Calculated properties

Within r²SCAN+rVV10, InCsTe₂ (space group No. 140) is found to have a crystal density of 5.38 g cm⁻³, an energy relative to competing phases of -73 meV per atom and an E_coh per atom of 3.03 eV atom⁻¹.
VAgRb₂Cl₆ (space group No. 12) was studied in r²SCAN+rVV10, where its crystal density equals 3.39 g cm⁻³, its energy relative to competing phases equals 16 meV per atom and its E_coh per atom equals 3.53 eV atom⁻¹.
CaLiSb (space group No. 62) was studied in r2SCAN meta-GGA, where its crystal density equals 3.80 g cm⁻³, its energy relative to competing phases equals -85 meV per atom and its E_coh per atom equals 3.18 eV atom⁻¹.
Within r²SCAN+rVV10, Au₂O₃ (space group No. 43) is found to have a crystal density of 11.32 g cm⁻³, an energy relative to competing phases of -63 meV per atom and an E_coh per atom of 3.41 eV atom⁻¹. In experiments on it, the density is 10.61 g/cm³.
Within r²SCAN+rVV10, MnBiSe₂Br (space group No. 12) is found to have a crystal density of 6.50 g cm⁻³, an energy relative to competing phases of -10 meV per atom and an E_coh per atom of 3.36 eV atom⁻¹.
AgKI₂ (space group No. 140) was studied in GGA-PBEsol, where its crystal density equals 5.04 g cm⁻³.
Within rev-vdW-DF2, Sn₄Ti₃Ge₂F₂₄ (space group No. 14) is found to have a crystal density of 4.13 g cm⁻³ and an energy relative to competing phases of -1 meV per atom.
Within r²SCAN+rVV10, CuCa₂O₃ (space group No. 71) is found to have a crystal density of 4.32 g cm⁻³, an energy relative to competing phases of -6 meV per atom and an E_coh per atom of 5.32 eV atom⁻¹. In the lab, it shows a density of 4.21 g/cm³ (single crystal, X-ray density).
Ga₄CdSb₄Te (space group No. 8) was studied in r²SCAN+rVV10, where its crystal density equals 5.64 g cm⁻³, its energy relative to competing phases equals 31 meV per atom and its E_coh per atom equals 2.95 eV atom⁻¹.
Within r2SCAN meta-GGA, GaTl₃Ba₂ (space group No. 11) is found to have a crystal density of 8.23 g cm⁻³, an energy relative to competing phases of 33 meV per atom, an E_coh per atom of 2.69 eV atom⁻¹ and a density of states at the Fermi energy of 0.22 per eV per atom.
CdNa₂O₂ (space group No. 139) was studied in r²SCAN+rVV10, where its crystal density equals 4.23 g cm⁻³, its energy relative to competing phases equals 83 meV per atom and its E_coh per atom equals 3.15 eV atom⁻¹.
Within r2SCAN meta-GGA, InRhY (space group No. 189) is found to have a crystal density of 8.04 g cm⁻³, an E_coh per atom of 4.82 eV atom⁻¹ and a density of states at the Fermi energy of 0.59 per eV per atom.
Within r2SCAN meta-GGA, NiLiRb₂O₄ (space group No. 82) is found to have a crystal density of 3.87 g cm⁻³, an energy relative to competing phases of 158 meV per atom and an E_coh per atom of 3.61 eV atom⁻¹.
Within r²SCAN+U+rVV10, VNiCs₂Br₆ (space group No. 225) is found to have a crystal density of 4.87 g cm⁻³ and an energy relative to competing phases of 81 meV per atom.
Within r²SCAN+rVV10, Sr2AgBiSe4 (space group Cmmm) is found to have a crystal density of 6.06 g cm⁻³, an energy relative to competing phases of 45 meV per atom and an E_coh per atom of 3.87 eV atom⁻¹.
CdTcBr6 (space group P312) was studied in r²SCAN+rVV10, where its crystal density equals 4.81 g cm⁻³, its energy relative to competing phases equals -4 meV per atom and its E_coh per atom equals 2.86 eV atom⁻¹.
Within r²SCAN+rVV10, IrBiSe₂S (space group No. 62) is found to have a crystal density of 8.78 g cm⁻³, an energy relative to competing phases of 37 meV per atom and an E_coh per atom of 4.15 eV atom⁻¹.
GaOsY (space group No. 62) was studied in r2SCAN meta-GGA, where its crystal density equals 10.16 g cm⁻³, its E_coh per atom equals 5.45 eV atom⁻¹ and its density of states at the Fermi energy equals 0.67 per eV per atom.
Within r2SCAN meta-GGA, GaCoMg (space group No. 62) is found to have a crystal density of 5.52 g cm⁻³, an E_coh per atom of 3.16 eV atom⁻¹ and a density of states at the Fermi energy of 0.524 per eV per atom.
ScZnKS₃ (space group No. 63) was studied in r²SCAN+rVV10, where its crystal density equals 3.08 g cm⁻³, its energy relative to competing phases equals 23 meV per atom and its E_coh per atom equals 4.35 eV atom⁻¹.
Within r2SCAN meta-GGA, Ca4ZrTi3O12 (space group R3) is found to have a crystal density of 4.12 g cm⁻³, an energy relative to competing phases of 24 meV per atom and an E_coh per atom of 6.57 eV atom⁻¹.
Within GGA-PBEsol, Co₄Zr₅Sc₃Si₈ (space group No. 6) is found to have a crystal density of 5.57 g cm⁻³ and a density of states at the Fermi energy of 0.86 per eV per atom.
NiLi₂N (space group No. 191) was studied in GGA-PBEsol, where its crystal density equals 3.38 g cm⁻³ and its density of states at the Fermi energy equals 0.32 per eV per atom.
Hg3Al2Te6 (space group C2) was studied in r²SCAN+rVV10, where its crystal density equals 6.48 g cm⁻³, its energy relative to competing phases equals 15 meV per atom and its E_coh per atom equals 2.58 eV atom⁻¹.